DFT results

r2SCAN+rVV10 gives BiInS [C2/m] a m$_h$* along b of 0.12 mₑ, an effective mass of holes at 3° to the ab-plane normal of 2.0 mₑ and a m$_h$* (3° from a) of 11 mₑ.
r2SCAN gives CuGa2AsSeS [C2221] a ρ$_{calc}$ of 5.120 g/cm^3, a mean nearest-neighbor separation of 2.349 Å, a unit cell dimension a of 5.521 Å, a cell parameter along the b axis of 16.58 Å, a lattice parameter c of 5.514 Å and an average distance from Se to its 4 nearest neighbors of 2.444 Å.
HSE06 gives the Mg–Ti complex (Mg$_\text{Zr}$–Ti$_\text{Zr}$) in monoclinic zirconium(IV) oxide [P2$_1$/c, monoclinic] (remark: the host may rearrange around Mg_Zr–Ti_Zr(+1)) a charge-state transition level (+/0) referenced to the VBM of 0.36 eV and a charge-state transition level (+/0) under the CBM of 4.85 eV.
r2SCAN gives thallous hexafluorophosphate (TlPF$_6$) [R$\bar{3}$m, rhombohedral] a 2p orbital population per F atom (occupied states) of 5.5 and a F 2p-band center vs. VBM (occupied states) of -3.12 eV.
HSE06 predicts that CsRb$_3$Ca$_2$H$_8$ [Amm2, orthorhombic] has an average distance from Rb to its 9 nearest neighbors of 3.153 Å.
r2SCAN gives CoNi2 [Pm] a cell volume per atom of 10.6 Å³/atom.
r2SCAN gives scandium monogermanide (ScGe) [Cmcm, orthorhombic] a reflectance dip wavelength of 390 nm and a reflectance at the dip of 41 %.
r2SCAN+rVV10 gives Bi$_2$ZrSnS$_6$ [P2$_1$/m, monoclinic] a formation energy ΔE$_{cp}$ relative to the most competing phases of 26 meV atom⁻¹ and an E$_{coh}$ per atom of 4.15 eV per atom.